TiV3Rh4 (space group I4/mmm) was studied in PBEsol (remark: doubtful: the cell and its end members may not have kept one structure), where its energy of mixing from TiRh and VRh in the P4/mmm structure equals 27.03 meV/atom.